When nickel metasilicate (NiSiO₃) (No. 148) is calculated with r²SCAN+U+rVV10, the modulus of rigidity is 134 GPa and the E-modulus is 340 GPa.
We ran r²SCAN on Y₂PtSn (No. 11) and found that its bare conduction-electron plasma energy Ep is 2.45 eV, its minimum unscreened ħω_p over polarizations is 1.26 eV, its energy of the lowest-lying plasmon is 13.22 eV, its localized surface plasmon resonance quality factor −ε1/ε2 at 633 nm is 0.06, its absorptance averaged over the solar spectrum in the opaque limit is 47 % and its daylight transmittance of a 10 nm film is 30 %.